Simulation summary

## Bi2Pt2O7 (space group No. 227)
r2SCAN meta-GGA results
me* (DOS): 4.3 m_e
Nc at 300 K: 2.2e+20 per cm³
spacing of the two lowest CBs: 0.00 eV
hole effective mass: 1.6 m_e
valence-band density-of-states effective mass: 3.5 m_e
effective density of states at the valence band edge at 300 K: 1.7e+20 per cm³